Simulation summary

r²SCAN+rVV10 predicts that CaY2HfSe6 [No. 12] (spin polarization neglected) has a volume of 28 Å³ per atom. r²SCAN+U gives NiIn2TiO6 [No. 146] an elastic constant (C15) of 3.9 GPa. r²SCAN+rVV10 gives a-Zn0.54Sn0.46Ox (remark: a learned potential made the glass) a harmonic heat capacity (500 K) of 0.490 J/(g K) and a harmonic heat capacity (600 K) of 0.504 J/(g K). r²SCAN+rVV10 gives Ag2CuSbO4 [P1] (remark: the magnetic order is undecided) a largest atomic moment of 0.80 μB, a magnetisation of 0.12 T, a size of the spin polarisation at Fermi level of 77 % and a lead of parallel spins over the best other order of 0.0 meV per magnetic atom. sX-LDA predicts that the (110) facet of NaCl-type BaPo (12.5 Å thick) has a surface ionization energy of 4.1 eV. revTPSS gives NbRuAl2 [No. 123] a density of states within about 0.2 eV of the Fermi level of 0.589 states/eV per atom and a mean Fermi velocity of 4.061 10⁵ m/s. HSE06 hybrid DFT predicts that Ca2MnI6 [No. 148] has a sizes of the largest moments within atomic spheres (Mn) of 4.65 μB. PET-OMat-S (machine-learned potential) predicts that MgZn3O4 [No. 115] (under biaxial strain of +1% in the (001) plane) has an energy relative to the unstrained cell of 0.834 meV/atom and a mean in-plane stress, positive in tension of 1.077 GPa. r²SCAN+U shifted to the HSE06 gap gives fluor-buergerite (NaFe3Al6Si6O21(BO3)3F) an onset of direct absorption at 1 per μm of 4.11 eV, a calculated onset above band gap of 0.24 eV, an onset of direct absorption at 10 per μm of 4.25 eV, a direct absorption at 589 nm of 0.00 per μm and an efficiency of an ideal solar cell 0.5 μm thick by direct absorption of 0.0 %. r²SCAN with spin–orbit coupling gives Ba3Fe2IrO9 [No. 164] a magnetic anisotropy constant of 0.96 MJ/m³ and a magnetic anisotropy energy of 0.39 meV per magnetic atom. r2SCAN meta-GGA gives Y3Pd4Zn2 [No. 12] a colour CIELAB (L*) of 77, a colour CIELAB (a*) of 7, a colour CIELAB (b*) of 5 and a colour CIELAB (C*) of 9. PET-OMat-S (machine-learned potential) gives Cr2AlN [No. 194] a lowest optical phonon at the zone centre (negative if imaginary) of 80.03 cm⁻¹.